amorphous Al2O3–Sr3Hf interface | r²SCAN (remark: a learned potential made the glass) | Φ_m,vac (separated metal slab) 2.60 eV
cubic LaNi2(111)/hexagonal WSe2(0001) interface | r2SCAN+rVV10 | shortest interfacial contact distance 2.43 angstrom | interfacial dipole shift -0.84 eV
tetragonal molybdenum chromium platinum nitride MoCr2PtN (space group P4/mmm) | r²SCAN | width of the hyperbolic frequency range 0.00 eV | avg. Im ε_inter for λ from 800 to 2500 nm 38
cubic barium tantalum fluoride BaTaF7 (space group Pa-3) | r2SCAN shifted to the HSE06 gap | refractive index extrapolated to infinite wavelength 1.59 | high-frequency dielectric constant 2.52 | optical constant n at 589 nm 1.60 | Abbe's number 81 | energy at which direct absorption first reaches 1 per micrometre 8.11 eV | calculated optical absorption onset relative to E_g 0.00 eV
cubic MgHfCoGa intermetallic (space group F-43m) | r²SCAN | calculated energy band gap 0.0 eV
BaMg2IrIn (space group P4/mmm) | r²SCAN | saturation magnetic polarisation J_s 0.019 T | spin polarisation at the Fermi level 32 %
trigonal lanthanum zinc arsenide LaZn2As2 (11-20) surface (space group P-3m1), 8.5 Å film | HSE06 | work function Φ 3.3 eV
monoclinic Ca2GaGeN (space group P21/m) | HSE06 + SOC | intrinsic σ/τ at 300 K 0.0011 ×10¹⁸ per Ω m s | intrinsic σ/τ at 600 K 0.18 ×10¹⁸ per Ω m s | intrinsic σ/τ at 900 K 1.2 ×10¹⁸ per Ω m s
Na6GeI8 (space group Fm-3m) | r2SCAN+rVV10 shifted to the HSE06 gap | refractive index extrapolated to infinite wavelength 2.01 | high-frequency dielectric constant 4.06 | optical constant n at 589 nm 2.11 | Abbe's number 14 | energy at which direct absorption first reaches 1 per micrometre 3.79 eV | calculated optical absorption onset relative to E_g 0.19 eV
MgTiAgIn (space group P4mm) | HSEsol | calculated energy band gap 0.0 eV
orthorhombic CdSnAsP (space group I212121), self-trapped electron | r2SCAN+rVV10 (remark: no self-trapped carrier was found) | E_ST 0.00 eV
Co2Mn0.25V0.75Al (space group Fm-3m), random alloy | r²SCAN | mean magnitude of m_s(Co) inside atomic spheres 1.05 Bohr magnetons | mean magnitude of m_s(V) inside atomic spheres 0.15 Bohr magnetons | mean magnitude of m_s(Mn) inside atomic spheres 3.30 Bohr magnetons
Ti10Ga6C (space group P-31m) | r²SCAN | minimum Ti–C interatomic distance 2.16 angstrom | minimum Ti–Ga interatomic distance 2.63 angstrom | d_NN(Ti–Ti) 2.66 angstrom
monoclinic calcium yttrium copper telluride CaYCuTe3 (100) surface (space group P21/m), top layer CuTe, then Ca | r2SCAN+rVV10 | calculated electronic band gap of the surface 0.16 eV
buetschliite (K2Ca(CO3)2) | HSE06+D3 | calculated E_g (direct) 6.41 eV
cubic VMnAl2 intermetallic (space group F-43m), (110) facet, 8.3 Å film | PBEsol (remark: doubtful) | largest on-site spin moment 1.974 Bohr magnetons